First-principles data

crystal	symmetry	theory	result
CsCl-type NiSi	-	GGA-PBEsol	volume of the unit cell 22.10 Å³; number of atoms in the cell 2
Na2ZnSiTe4	I-42m, #121	r²SCAN	cell volume V (Z = 2) 459.0 Å³
TiGe	Pnma, #62	r2SCAN+D3(BJ)-ATM	unit cell volume 126.0 Å³; number of formula units Z 4
Hf5Ti3N8	C2/m, #12	MACE-MPA-0 (machine-learned potential)	unit cell volume 351.3 Å³; number of atoms in the cell 32
Cs4SnS4	P-43m, #215	LDA	cell volume V (Z = 1) 308.2 Å³; volume per atom 34.25 Å³
KLaSiO4	P21/c	r²SCAN	cell volume 388.6 Å³; number of atoms in the cell 28
Ga4SeS3	P3m1, #156	PBEsol+D3	volume of the conventional unit cell 173.5 Å³; number of formula units Z 1
InBNP	P3m1	optB88-vdW	unit-cell volume (4 atoms) 67.78 Å³
sphalerite (ZnS)	-	GGA-PBE	cell volume V (Z = 4) 161.7 Å³
AuAl	P213	EAM (force field)	unit-cell volume 139.9 Å³; number of atoms in the cell 8; volume per atom 17.48 Å³
SrCaFe4Ge4	Cmmm, #65	GGA-PBEsol	cell volume V 329.6 Å³; number of formula units Z 2
CSi3	P2/m, #10	HISS	cell volume 118.3 Å³; number of formula units Z 2